We ran r2SCAN+rVV10 on Rb2MgSnSe4 [I-42m] and found that its net magnetic moment per formula unit is 0.00 μB.

We ran r2SCAN+U on Mn5SnO8 [I-4m2] and found that its magnetic moment is 0.00 μB per formula unit.

When TbZrVO6 [P4/nmm] is calculated with r²SCAN (remark: 4f moments left out), the total magnetic moment per formula unit is 0.00 μB.

When CsLi3Ba4As3 [P-6m2] is calculated with r2SCAN+rVV10 (remark: the magnetic order is undecided), the total spin moment per formula unit is 0.60 μB.